crystal  space group  case  method  result
BaMn(AsO4)2  C2/m  at 600 K  r2SCAN+U  median speed (heat carriers along the best direction) 2.2 km/s; median lifetime (heat carriers along the best direction) 0.45 ps
ZrTeS<sub>2</sub>  P2<sub>1</sub>/m  at 600 K  r2SCAN+rVV10  median speed (heat carriers along the worst direction) 1.6 km/s; median lifetime (heat carriers along the worst direction) 39 ps
AgAsO<sub>4</sub>  C2/c  at 300 K  DFT-r2SCAN  median speed (heat carriers along the best direction) 2.2 km/s; median lifetime (heat carriers along the best direction) 17 ps
As<sub>2</sub>Te<sub>5</sub>  C2/m  at 300 K  r2SCAN+rVV10  median speed (heat carriers along the worst direction) 0.71 km/s; median lifetime (heat carriers along the worst direction) 8.8 ps
MgGa<sub>2</sub>S<sub>4</sub> (magnesium gallium sulfide)  R-3m  at 300 K  r2SCAN+rVV10  median speed (heat carriers along the best direction) 2.3 km/s; median lifetime (heat carriers along the best direction) 19 ps
BaMn(PO<sub>4</sub>)<sub>2</sub>  P-3  at 300 K  r2SCAN+U  median speed (heat carriers along the worst direction) 2.4 km/s; median lifetime (heat carriers along the worst direction) 10 ps
BaV<sub>4</sub>O<sub>9</sub>  P2/c  at 600 K  r2SCAN+U  median speed (heat carriers along the best direction) 2.2 km/s; median lifetime (heat carriers along the best direction) 4.6 ps
RbBe<sub>2</sub>F<sub>5</sub>  C2  at 300 K  DFT-r2SCAN  median speed (heat carriers) 2.0 km/s
CaLuO(BO<sub>3</sub>)  Pnma  at 300 K  DFT-r2SCAN  median speed (heat carriers along the best direction) 2.5 km/s; median lifetime (heat carriers along the best direction) 3.1 ps
CaNi<sub>3</sub>(CO<sub>3</sub>)<sub>4</sub>  R32  at 600 K  r2SCAN+U  median speed (heat carriers) 2.9 km/s
VCl<sub>3</sub> (vanadium trichloride)  P-1  at 600 K  r2SCAN+U+rVV10  median speed (heat carriers along the worst direction) 1.5 km/s; median lifetime (heat carriers along the worst direction) 6.6 ps
AuGeAs  C2  at 300 K  DFT-r2SCAN  median speed (heat carriers along the best direction) 1.5 km/s; median lifetime (heat carriers along the best direction) 69 ps
Pd<sub>2</sub>CrO<sub>6</sub>  P-1  at 300 K  r2SCAN+rVV10  median speed (heat carriers along the best direction) 3.9 km/s; median lifetime (heat carriers along the best direction) 8.4 ps
GeP  R3m  at 300 K  r2SCAN+rVV10  median speed (heat carriers along the worst direction) 1.4 km/s; median lifetime (heat carriers along the worst direction) 160 ps
Tl<sub>2</sub>B<sub>2</sub>Se<sub>7</sub>  C2/c  at 600 K  r2SCAN+rVV10  median speed (heat carriers along the best direction) 1.1 km/s; median lifetime (heat carriers along the best direction) 3.9 ps
ZnNiP<sub>4</sub>O<sub>12</sub>  C2/c  at 300 K  r2SCAN+U  median speed (heat carriers) 3.1 km/s
Ag<sub>2</sub>O<sub>3</sub> (silver sesquioxide)  Fdd2  at 300 K  DFT-r2SCAN  median speed (heat carriers along the best direction) 2.0 km/s; median lifetime (heat carriers along the best direction) 28 ps
RhSeF  P3m1  at 300 K  r2SCAN+rVV10  median speed (heat carriers along the best direction) 2.4 km/s; median lifetime (heat carriers along the best direction) 12 ps
InS (indium(II) sulfide)  R3m  at 600 K  r2SCAN+rVV10  median speed (heat carriers along the worst direction) 1.1 km/s; median lifetime (heat carriers along the worst direction) 37 ps
CsVOF<sub>3</sub>  Pbam  at 300 K  r2SCAN+U  median speed (heat carriers along the best direction) 2.0 km/s
Tl<sub>2</sub>MnGeTe<sub>4</sub>  I-42m  at 300 K  r2SCAN+rVV10  median speed (heat carriers along the best direction) 1.0 km/s; median lifetime (heat carriers along the best direction) 2.4 ps
CsHoCdTe<sub>3</sub>  Cmcm  at 300 K  r2SCAN+rVV10  median speed (heat carriers along the worst direction) 0.69 km/s; median lifetime (heat carriers along the worst direction) 14 ps
AgNiIrF<sub>6</sub>  P-31c  at 300 K  r2SCAN+U  median speed (heat carriers along the worst direction) 1.1 km/s; median lifetime (heat carriers along the worst direction) 8.1 ps